First-principles data

compound	space group	system	functional	remark	result
Ca₂NF	Fd-3m, no. 227	O atom occupying a F lattice site	r²SCAN with HSE06 band edges	further charges may be stable	acceptor level (0/1-) above E_v 0.88 eV; acceptor level (0/1-) below E_c 2.12 eV
CuHg₂GaS₄	I-4, no. 82	S vacancy	r²SCAN with HSE06 band edges	further charges may be stable	transition level (2+/0) above E_v 0.37 eV; transition level (2+/0) below E_c 0.61 eV
GaAl₃Sb₄	P-43m, no. 215	Sb vacancy	HSE06	-	transition level (3+/1+) above E_v 0.08 eV; transition level (3+/1+) below E_c 1.05 eV; transition level (1+/1-) above E_v 0.66 eV; transition level (1+/1-) below E_c 0.47 eV
zircon LuVO₄	-	Lu vacancy	r²SCAN with HSE06 band edges	further charges may be stable	double acceptor level (1-/2-) above E_v 1.78 eV; double acceptor level (1-/2-) below E_c 2.70 eV; triple acceptor level (2-/3-) above E_v 1.91 eV; triple acceptor level (2-/3-) below E_c 2.57 eV
Zn₃P₂S₈	P-4n2, no. 118	Fe atom occupying a Zn lattice site, site 4h at 0 0.5 0.02	HSE06	-	donor level (1+/0) above E_v 0.30 eV; donor level (1+/0) below E_c 3.15 eV; acceptor level (0/1-) above E_v 2.82 eV; acceptor level (0/1-) below E_c 0.64 eV; transition level (1-/3-) above E_v 3.45 eV; transition level (1-/3-) below E_c 0.00 eV
C	Fd-3m, no. 227	substitutional Ge adjacent to substitutional Si	HSE06	-	donor level (1+/0) above E_v 0.48 eV; donor level (1+/0) below E_c 4.83 eV
InSiSe₃	P-31m, no. 162	Se vacancy	DD-RSH-CAM	-	double donor level (2+/1+) above E_v 0.61 eV; double donor level (2+/1+) below E_c 1.30 eV; donor level (1+/0) above E_v 0.91 eV; donor level (1+/0) below E_c 1.00 eV
Ge(SeO₃)₂	Pa-3, no. 205	interstitial O	DD-RSH-CAM	further charges may be stable	donor level (1+/0) above E_v 2.60 eV; donor level (1+/0) below E_c 4.35 eV; transition level (0/2-) above E_v 4.92 eV; transition level (0/2-) below E_c 2.03 eV
m-ZrO₂	-	Cl atom occupying an O lattice site adjacent to a Hf atom occupying a Zr lattice site	PBE0	Cl_O–Hf_Zr(+3) has rearranged away from the named sites; the host may rearrange around Cl_O–Hf_Zr(+3)	transition level (3+/1+) above E_v 0.93 eV
hexagonal La2O3	P-3m1	N on O's site next to interstitial H	HSE06	N_O–H_i(+5) may not be converged; the host may rearrange around N_O–H_i(+2)	transition level (5+/2+) above E_v 1.53 eV; transition level (5+/2+) below E_c 3.78 eV
Nb₂OF₈	P2/c, no. 13	interstitial F	r²SCAN+rVV10 with HSE06 band edges	-	donor level (1+/0) above E_v 1.66 eV; donor level (1+/0) below E_c 4.71 eV; acceptor level (0/1-) above E_v 2.50 eV; acceptor level (0/1-) below E_c 3.87 eV
BeCdGe₂P₄	I-4, no. 82	H at an interstitial site	r²SCAN with HSE06 band edges	-	transition level (1+/1-) above E_v 1.13 eV; transition level (1+/1-) below E_c 0.59 eV
2H-SiC	-	H at an interstitial site	r²SCAN with HSE06 band edges	-	transition level (1+/1-) above E_v 1.79 eV; transition level (1+/1-) below E_c 1.37 eV
C₁₀H₁₂La₂O₁₆	P2₁/c, no. 14	N atom occupying an O lattice site, site 4e at 0.03 0.7 0.1	HSE06	-	donor level (1+/0) above E_v 2.42 eV; donor level (1+/0) below E_c 3.12 eV; acceptor level (0/1-) above E_v 3.35 eV; acceptor level (0/1-) below E_c 2.18 eV
fluorite CeO₂	-	Sc atom occupying a Ce lattice site adjacent to the O vacancy	HSE06	a lower state of Sc_Ce–v_O(0) may be missing	donor level (1+/0) above E_v 2.89 eV; donor level (1+/0) below E_c 0.63 eV
2H-MoS₂	-	F atom occupying a S lattice site adjacent to a Se atom occupying a S lattice site	HSE06	F_S–Se_S(0) has its parts in two layers; F_S–Se_S(-1) has its parts in two layers	acceptor level (0/1-) above E_v 1.34 eV; acceptor level (0/1-) below E_c 0.10 eV